DFT results

DFT (r2SCAN) gives hexagonal VPtSi (#194) a formation energy relative to the convex hull of 92 meV per atom, a cohesive energy (E<sub>coh</sub>) of 5.70 eV/atom, a Fermi-level density of states of 0.49 per eV per atom, an unrenormalized Sommerfeld coefficient γ<sub>0</sub> of 3.45 mJ/(mol K²), a calculated density of 10.77 g/cc and a formation energy E<sub>f</sub> calculated with spin–orbit coupling (SOC) of -0.687 eV/atom.
DFT (r2SCAN) gives orthorhombic Co<sub>4</sub>InAs<sub>3</sub> (#44) a formation energy relative to the convex hull of 74 meV per atom, a cohesive energy (E<sub>coh</sub>) of 3.87 eV/atom, a Fermi-level density of states of 0.36 per eV per atom, an unrenormalized Sommerfeld coefficient γ<sub>0</sub> of 6.80 mJ/(mol K²) and a calculated density of 8.52 g/cc.
DFT (r2SCAN) predicts that orthorhombic Ti<sub>4</sub>VB<sub>6</sub> (#65) has a formation energy relative to the convex hull of 78 meV per atom, a cohesive energy (E<sub>coh</sub>) of 6.39 eV/atom, a Fermi-level density of states of 0.49 per eV per atom, an unrenormalized Sommerfeld coefficient γ<sub>0</sub> of 12.6 mJ/(mol K²) and a calculated density of 4.75 g/cc.
DFT (r2SCAN) predicts that rhombohedral AgGa<sub>2</sub>Al (#160) has a formation energy relative to the convex hull of 92 meV per atom, a cohesive energy (E<sub>coh</sub>) of 2.96 eV/atom, a Fermi-level density of states of 0.35 per eV per atom, an unrenormalized Sommerfeld coefficient γ<sub>0</sub> of 3.32 mJ/(mol K²) and a calculated density of 6.73 g/cc.
DFT (r2SCAN) gives tetragonal CrPd<sub>9</sub>Zn<sub>2</sub> (#123) a formation energy relative to the convex hull of 25 meV per atom, a cohesive energy (E<sub>coh</sub>) of 3.88 eV/atom, a Fermi-level density of states of 1.04 per eV per atom, an unrenormalized Sommerfeld coefficient γ<sub>0</sub> of 29.4 mJ/(mol K²) and a calculated density of 10.82 g/cc.
DFT (r2SCAN) gives tetragonal WPd<sub>12</sub>Zn<sub>3</sub> (#123) a formation energy relative to the convex hull of 47 meV per atom, a cohesive energy (E<sub>coh</sub>) of 4.12 eV/atom, a Fermi-level density of states of 0.67 per eV per atom, an unrenormalized Sommerfeld coefficient γ<sub>0</sub> of 25.4 mJ/(mol K²), a calculated density of 11.76 g/cc and a formation energy E<sub>f</sub> calculated with spin–orbit coupling (SOC) of -0.265 eV/atom.
DFT (r2SCAN) predicts that tetragonal Ti<sub>2</sub>IrAu (#123) has a formation energy relative to the convex hull of 32 meV per atom, a cohesive energy (E<sub>coh</sub>) of 5.66 eV/atom, a Fermi-level density of states of 0.85 per eV per atom, an unrenormalized Sommerfeld coefficient γ<sub>0</sub> of 8.04 mJ/(mol K²), a calculated density of 12.67 g/cc and a formation energy E<sub>f</sub> calculated with spin–orbit coupling (SOC) of -0.700 eV/atom.
r2SCAN+rVV10 predicts that MgAgBi (F-43m) has a formation energy relative to the convex hull of 43 meV per atom, a cohesive energy (E<sub>coh</sub>) of 2.64 eV/atom, a Fermi-level density of states of 0.17 per eV per atom, an unrenormalized Sommerfeld coefficient γ<sub>0</sub> of 1.20 mJ/(mol K²), a calculated density of 7.73 g/cc and a formation energy E<sub>f</sub> calculated with spin–orbit coupling (SOC) of -0.113 eV/atom.
DFT (r2SCAN) predicts that Nb2VRh9 (P4/mmm) has a formation energy relative to the convex hull of 12 meV per atom, a cohesive energy (E<sub>coh</sub>) of 6.06 eV/atom, a Fermi-level density of states of 0.49 per eV per atom, an unrenormalized Sommerfeld coefficient γ<sub>0</sub> of 13.8 mJ/(mol K²) and a calculated density of 11.4 g/cc.
DFT (r2SCAN) gives hexagonal Li<sub>3</sub>La<sub>3</sub>PbSn<sub>2</sub> (#189) a formation energy relative to the convex hull of 4 meV per atom, a cohesive energy (E<sub>coh</sub>) of 3.64 eV/atom, a Fermi-level density of states of 0.05 per eV per atom, an unrenormalized Sommerfeld coefficient γ<sub>0</sub> of 1.08 mJ/(mol K²), a calculated density of 5.85 g/cc and a formation energy E<sub>f</sub> calculated with spin–orbit coupling (SOC) of -0.772 eV/atom.
DFT (r2SCAN) predicts that SrPd4Zn2Al (R-3m) has a formation energy relative to the convex hull of 91 meV per atom, a cohesive energy (E<sub>coh</sub>) of 3.74 eV/atom, a Fermi-level density of states of 0.48 per eV per atom, an unrenormalized Sommerfeld coefficient γ<sub>0</sub> of 9.04 mJ/(mol K²) and a calculated density of 7.84 g/cc.
DFT (r2SCAN) predicts that Zr2IrCu (P21/m) has a formation energy relative to the convex hull of 0.0 meV per atom, a cohesive energy (E<sub>coh</sub>) of 6.24 eV/atom, a Fermi-level density of states of 0.51 per eV per atom, an unrenormalized Sommerfeld coefficient γ<sub>0</sub> of 4.76 mJ/(mol K²), a calculated density of 10.09 g/cc and a formation energy E<sub>f</sub> calculated with spin–orbit coupling (SOC) of -0.640 eV/atom.
DFT (r2SCAN) gives tetragonal La<sub>6</sub>FeIn<sub>2</sub> (#139) a formation energy relative to the convex hull of 54 meV per atom, a cohesive energy (E<sub>coh</sub>) of 3.97 eV/atom, a Fermi-level density of states of 0.74 per eV per atom, an unrenormalized Sommerfeld coefficient γ<sub>0</sub> of 15.66 mJ/(mol K²) and a calculated density of 6.53 g/cc.
DFT (r2SCAN) predicts that orthorhombic HfZn<sub>5</sub> (#65) has a formation energy relative to the convex hull of 52 meV per atom, a cohesive energy (E<sub>coh</sub>) of 2.43 eV/atom, a Fermi-level density of states of 0.32 per eV per atom, an unrenormalized Sommerfeld coefficient γ<sub>0</sub> of 4.50 mJ/(mol K²), a calculated density of 9.11 g/cc and a formation energy E<sub>f</sub> calculated with spin–orbit coupling (SOC) of -0.139 eV/atom.
DFT (r2SCAN) gives monoclinic Ag<sub>2</sub>Zn<sub>4</sub>Ga<sub>5</sub> (#12) a formation energy relative to the convex hull of 104 meV per atom, a cohesive energy (E<sub>coh</sub>) of 2.27 eV/atom, a Fermi-level density of states of 0.27 per eV per atom, an unrenormalized Sommerfeld coefficient γ<sub>0</sub> of 7.0 mJ/(mol K²) and a calculated density of 7.36 g/cc.
DFT (r2SCAN) gives Ni5Rh4Zn (C2/m) a formation energy relative to the convex hull of 64 meV per atom, a cohesive energy (E<sub>coh</sub>) of 4.67 eV/atom, a Fermi-level density of states of 1.03 per eV per atom, an unrenormalized Sommerfeld coefficient γ<sub>0</sub> of 24.3 mJ/(mol K²) and a calculated density of 10.41 g/cc.
DFT (r2SCAN) predicts that monoclinic NiPdB (#11) has a formation energy relative to the convex hull of 83 meV per atom, a cohesive energy (E<sub>coh</sub>) of 5.18 eV/atom, a Fermi-level density of states of 0.45 per eV per atom, an unrenormalized Sommerfeld coefficient γ<sub>0</sub> of 3.18 mJ/(mol K²) and a calculated density of 9.27 g/cc.
DFT (r2SCAN) gives rhombohedral YMg<sub>2</sub>Au<sub>4</sub>Zn (#166) a formation energy relative to the convex hull of 65 meV per atom, a cohesive energy (E<sub>coh</sub>) of 3.44 eV/atom, a Fermi-level density of states of 0.41 per eV per atom, an unrenormalized Sommerfeld coefficient γ<sub>0</sub> of 7.68 mJ/(mol K²), a calculated density of 10.9 g/cc and a formation energy E<sub>f</sub> calculated with spin–orbit coupling (SOC) of -0.616 eV/atom.
DFT (r2SCAN) predicts that Mo2Mn5SiB2 (P4/mbm) has a formation energy relative to the convex hull of 177 meV per atom, a cohesive energy (E<sub>coh</sub>) of 4.63 eV/atom, a Fermi-level density of states of 0.68 per eV per atom, an unrenormalized Sommerfeld coefficient γ<sub>0</sub> of 16.0 mJ/(mol K²) and a calculated density of 7.60 g/cc.
r2SCAN+rVV10 predicts that monoclinic HgV<sub>2</sub>Se<sub>4</sub> (#12) has a formation energy relative to the convex hull of 135 meV per atom, a cohesive energy (E<sub>coh</sub>) of 3.72 eV/atom, a Fermi-level density of states of 0.31 per eV per atom, an unrenormalized Sommerfeld coefficient γ<sub>0</sub> of 5.04 mJ/(mol K²), a calculated density of 5.85 g/cc and a formation energy E<sub>f</sub> calculated with spin–orbit coupling (SOC) of -0.649 eV/atom.
DFT (r2SCAN) gives monoclinic CaMn<sub>3</sub>N<sub>3</sub> (#11) a formation energy relative to the convex hull of 0.0 meV per atom, a cohesive energy (E<sub>coh</sub>) of 4.51 eV/atom, a Fermi-level density of states of 0.25 per eV per atom, an unrenormalized Sommerfeld coefficient γ<sub>0</sub> of 4.20 mJ/(mol K²) and a calculated density of 5.06 g/cc.
DFT (r2SCAN) predicts that tetragonal La<sub>2</sub>Ni<sub>3</sub>CuSn<sub>4</sub> (#115) has a formation energy relative to the convex hull of 4 meV per atom, a cohesive energy (E<sub>coh</sub>) of 4.44 eV/atom, a Fermi-level density of states of 0.50 per eV per atom, an unrenormalized Sommerfeld coefficient γ<sub>0</sub> of 11.8 mJ/(mol K²), a calculated density of 8.02 g/cc and a formation energy E<sub>f</sub> calculated with spin–orbit coupling (SOC) of -0.566 eV/atom.
DFT (r2SCAN) gives U4Pt11Ga20 (C2/m) a formation energy relative to the convex hull of 0.0 meV per atom, a cohesive energy (E<sub>coh</sub>) of 4.75 eV/atom, a Fermi-level density of states of 0.41 per eV per atom, an unrenormalized Sommerfeld coefficient γ<sub>0</sub> of 33.9 mJ/(mol K²), a calculated density of 12.39 g/cc and a formation energy E<sub>f</sub> calculated with spin–orbit coupling (SOC) of -0.700 eV/atom.
DFT (r2SCAN) gives tetragonal YNi<sub>4</sub>B<sub>2</sub> (#136) a formation energy relative to the convex hull of 83 meV per atom, a cohesive energy (E<sub>coh</sub>) of 5.42 eV/atom, a Fermi-level density of states of 0.47 per eV per atom, an unrenormalized Sommerfeld coefficient γ<sub>0</sub> of 7.70 mJ/(mol K²) and a calculated density of 7.49 g/cc.